Calculated properties

* Nb2CS2/ZrSe3 monolayer contact: r²SCAN+rVV10 with HSE06 band edges (remark: this method failed a lab check: a barrier's change between two contacts, against spectra) electron barrier 0.876 eV, hole barrier 0.348 eV
* BaSbO(BO3) (#62), p-type conduction: HSE06+SOC Seebeck coefficient at 900 K (doping 1e+18 per cm³) 805 μV/K, Seebeck coefficient at 900 K (doping 1e+19 per cm³) 607 μV/K, Seebeck coefficient at 900 K (doping 1e+20 per cm³) 408 μV/K, Seebeck coefficient at 900 K (doping 1e+21 per cm³) 206 μV/K
* Sr3Al2O6 (R-3c): r²SCAN+rVV10 density 4.10 g/cm³, energy above competing phases 22 meV/atom, cohesive energy 6.00 eV/atom
* P63/mmc MoS2(0001) on Pnnm RuAs2(001): r²SCAN+rVV10 with HSE06 band edges valence offset (film less substrate) -0.173 eV, conduction offset (film less substrate) 0.275 eV
* Sr2Au6ZnSi (#166): r²SCAN unscreened plasma energy of free electrons 4.85 eV, least unscreened plasma energy over polarisations 3.88 eV, lowest plasmon 9.71 eV, plasmonic quality −ε1/ε2 at 633 nm 0.61, sunlight absorbed by an opaque piece 36 %, daylight through a 10 nm film 36 %
* MoTe2(001) (P2_1/m) deposited on HfO2(110) (Pca2_1): r²SCAN+rVV10 shortest distance across 3.00 Å, interface dipole -0.171 eV
* SrLa2Se4 (#63): HSE06 computed least direct gap 2.18 eV, computed band gap with spin-orbit coupling 1.92 eV
* Ti9Zn2Al (#123): r²SCAN bulk modulus 109 GPa